We ran r2SCAN meta-GGA on LaTaRu (P4/nmm) and found that its wavelength (dip in reflectance) is 470 nm and its reflectance (dip in reflectance) is 49 %. We ran r2SCAN meta-GGA on Mo2RhIr (Pmm2) and found that its wavelength (dip in reflectance) is 660 nm and its reflectance (dip in reflectance) is 56 %. We ran r2SCAN meta-GGA on Ti2C (Pnma) and found that its wavelength (dip in reflectance) is 530 nm and its reflectance (dip in reflectance) is 39 %. When EuCu (Pm-3m) is calculated with r2SCAN meta-GGA, the wavelength (dip in reflectance) is 650 nm and the reflectance (dip in reflectance) is 32 %. We ran r2SCAN meta-GGA on YNb2Ga2 (I4/mmm) and found that its wavelength (dip in reflectance) is 670 nm and its reflectance (dip in reflectance) is 40 %. We ran r2SCAN meta-GGA on Ba4MgAg (P4/mmm) and found that its wavelength (dip in reflectance) is 510 nm and its reflectance (dip in reflectance) is 38 %. When Ca2PdCu4As3 (P-4m2) is calculated with r2SCAN meta-GGA, the wavelength (dip in reflectance) is 440 nm and the reflectance (dip in reflectance) is 36 %. We ran r2SCAN meta-GGA on YGeSe (I4/mmm) and found that its wavelength (dip in reflectance) is 420 nm and its reflectance (dip in reflectance) is 31 %. When NaZn13 (Fm-3c) is calculated with r2SCAN meta-GGA, the wavelength (dip in reflectance) is 580 nm and the reflectance (dip in reflectance) is 70 %. We ran r2SCAN meta-GGA on SrNi4Sn2 (I4/mcm) and found that its wavelength (dip in reflectance) is 470 nm and its reflectance (dip in reflectance) is 37 %. When La3Zn2In (P4/mmm) is calculated with r2SCAN meta-GGA, the wavelength (dip in reflectance) is 640 nm and the reflectance (dip in reflectance) is 57 %. We ran r2SCAN meta-GGA on Y3S4 (I4/mmm) and found that its wavelength (dip in reflectance) is 710 nm and its reflectance (dip in reflectance) is 5 %.